Computed values

Formula, Case, Theory, Remark, Change in electron barrier height upon doping [eV]
substitutional P on the Ge site at the NiGe(101)/Ge(111) interface, sheet concentration of 1.79×10¹⁴ atoms/cm², hybrid DFT (HSE06), a coarse k-mesh; an idealized interface; the same calculation in r2SCAN failed its lab check, 0.08
Sn_Si at the C54-TiSi2(311)/Si(111) interface, sheet concentration of 1.3×10¹⁴ atoms/cm², hybrid DFT (HSE06), an idealized interface; the same calculation in r2SCAN failed its lab check, -0.04
"Au/InP junction, Au(001) on InP(001), with Mg_In at the interface", sheet concentration of 0.72×10¹⁴ atoms/cm², DFT (r2SCAN), an idealized interface; this method failed its lab check on Si and Ge, 0.09
B in place of Si at the interface of C54-TiSi2(311) on Si(111), 1.3×10¹⁴ per cm², DFT (r2SCAN), another sort of site lies lower; a nearly equal site gives another shift; a lone dopant may differ; an idealized interface; this method failed its lab check, 0.12